First-principles data

When Ca$_{2}$Ga$_{2}$O$_{5}$ in Ima2, orthorhombic is calculated with r²SCAN (remark: signs depend on the cell's orientation), the electro-optic tensor element r$_{33}$ is -2.25 pm/V, the electro-optic tensor element r$_{13}$ is 0.91 pm/V, the electro-optic tensor element r$_{51}$ is 0.89 pm/V, the electro-optic tensor element r$_{23}$ is 0.52 pm/V and the electro-optic tensor element r$_{42}$ is 0.36 pm/V.

We ran r²SCAN on the (010) surface of ScReAl in Imma and found that its γ$_{surf}$ is 2.11 J/m^2.